First-principles data

Calculations on PtIrNi$_2$Al$_4$ (Pmm2) with HSE06 hybrid DFT (remark: doubtful: it includes the strain energy of another functional's geometry) yield a formation energy per atom of -0.92 eV atom⁻¹.
Calculations on lithium zirconium chloride (R$\bar{3}$) with HSE06 hybrid DFT yield a calculated electronic band gap of a single layer of 5.08 eV.
Calculations on a-Hf$_{17.1}$Ta$_{14}$O$_{69}$ with r²SCAN with HSE06's shift (remark: a learned potential made the glass) yield a calculated optical band gap E$_g$ from the Tauc plot of 4.91 eV and an index of refraction (n) for 633 nm light of 2.099.
Calculations on the (110) surface of tetragonal Ruddlesden-Popper Sr3Hf2O7 (I4/mmm) (ending in half a plane of O over Sr3Hf2O3, from the bulk band edges) with r2SCAN meta-GGA yield a surface electron affinity χ of 1.74 eV.
When BaS (Fm-3m) is measured, the density is 4.25 g/cm³ and the cohesive energy is 4.7 eV per atom (from formation heats). Calculations on rock-salt barium sulfide (Fm$\bar{3}$m) with r²SCAN+rVV10 yield a mass per unit volume of 4.30 g/cm^3, a decomposition energy ΔE$_d$ (compound minus competing phases) of -327 meV per atom and a cohesive energy (E$_{coh}$) of 5.09 eV atom⁻¹.
Calculations on the Ca$_{Cs}$ defect in cesium hydroxide (Pnma) (optimal growth conditions for forming the defect) with r²SCAN with HSE06 band edges yield an energy of defect formation with the Fermi level at the gap centre of 0.80 eV.
With r2SCAN meta-GGA, we obtain for Mg2(PO4)(OH) (Pnma) a √⟨u_a²⟩ of Mg at 298 K of 0.074 Å, an rms displacement of Mg along the b axis at 298 K of 0.073 Å, a 298 K rms displacement ⟨u_c²⟩^(1/2) of magnesium atoms of 0.082 Å, a √⟨u_a²⟩ of H at 298 K of 0.125 Å, an rms displacement of H along the b axis at 298 K of 0.222 Å and a 298 K rms displacement ⟨u_c²⟩^(1/2) of hydrogen atoms of 0.141 Å.
With HSE06 hybrid DFT, we obtain for cobalt phosphoselenide (Pca2$_1$) a calculated minimum direct energy gap of 2.11 eV and a calculated band gap with SOC of 1.68 eV.